DFT results

Crystal & Symmetry & Method & Result \\
\hline
HfTi₂C₃ & P3̄m1, #164 & PET-OMat-S (machine-learned potential) & C44 169.7 GPa; Poisson's ratio (Voigt–Reuss–Hill average) 0.228; longitudinal wave speed cL in a polycrystal 7.675 km s⁻¹; S-wave velocity of the polycrystalline material 4.558 km s⁻¹; Debye characteristic temperature from elastic data 675.5 K \\
MoZrN₂ & P4/nmm, #129 & SevenNet-0 (machine-learned potential) & frequency of the lowest Γ-point optical mode (negative values denote imaginary frequencies) 51.78 1/cm \\